Calculated properties

Compound; Symmetry; Method; Remark; Formation energy [eV/atom]
C₁₂H₁₄FeN₂O₂S₂; No. 2; r²SCAN+rVV10; -; -0.17
Cu₂Se₃; No. 63; r²SCAN+rVV10; -; -0.01
CuSbI; No. 166; optB88-vdW; -; -0.07
SrPdGe3; I4mm; DFT (r2SCAN); -; -0.56
Ta₂W₇; No. 164; RPA@r²SCAN; -; -0.07
C4H6N4O7; P-1; r²SCAN+rVV10; -; -0.28
Li2TaNbO6; R3; DFT (r2SCAN); -; -2.87
half-Heusler MnPtSn; No. 216; DFT (PBE); -; -0.30
Zr4CP3; Pm-3m; DFT (PBEsol); -; -1.14
TiMoGaC; No. 164; DFT (r2SCAN); -; -0.52
K₂Ca₂PAs; No. 99; DFT (LDA); doubtful: it includes the strain energy of another functional's geometry; -0.86
Co₂ZrO₆; No. 60; DFT (r2SCAN); -; -1.93